{"compound": "Cd5ZnSSe5", "space_group": "R3", "method": "Stillinger-Weber (force field)", "lowest optical phonon at the zone centre (negative if imaginary) [cm⁻¹]": 78.15}
{"compound": "Ga₅PAs₂Sb₂", "space_group": "Imm2", "method": "PET-OMat-S (machine-learned potential)", "lowest optical phonon at the zone centre (negative if imaginary) [cm⁻¹]": 52.61, "mean lattice thermal conductivity at 300 K [W/(m K)]": 14.48, "mean lattice thermal conductivity at 300 K with a single isotope of each element [W/(m K)]": 14.73}
{"compound": "Ta2MoCo", "space_group": "P4/mmm", "method": "EAM (force field)", "lowest optical phonon at the zone centre (negative if imaginary) [cm⁻¹]": 99.53}
{"compound": "NaLiTa₂S₄", "space_group": "P-3m1", "method": "DFT-HSE06", "lowest optical phonon at the zone centre (negative if imaginary) [cm⁻¹]": 44.67}
{"compound": "In₅AlP₄As₂", "space_group": "P3m1", "system": "+1.6% equibiaxial strain in (0001)", "method": "GFN1-xTB (tight binding)", "lowest optical phonon at the zone centre (negative if imaginary) [cm⁻¹]": 24.18}
{"compound": "TiAs₂", "space_group": "P6₄22", "method": "DFT-r2SCAN", "lowest optical phonon at the zone centre (negative if imaginary) [cm⁻¹]": -26.04}
{"compound": "PbCdSn₂Se₄", "space_group": "P2/m", "system": "under biaxial strain of +1.6% in the (001) plane, other dimensions fixed", "method": "PET-OMAD-S (machine-learned potential)", "lowest optical phonon at the zone centre (negative if imaginary) [cm⁻¹]": 27.38}
{"compound": "BaZrAsPO₈", "space_group": "Cm", "system": "-1.6% equibiaxial strain in (001)", "method": "DFT-PBEsol", "lowest optical phonon at the zone centre (negative if imaginary) [cm⁻¹]": -46.58, "mean electronic relative permittivity": 3.256, "long-wavelength refractive index (mean over directions)": 1.804}
{"compound": "Ti₂ZrS₄Se₂", "space_group": "P3m1", "system": "+0.5% equibiaxial strain in (0001)", "method": "r2SCAN+D3(BJ)", "lowest optical phonon at the zone centre (negative if imaginary) [cm⁻¹]": 25.84}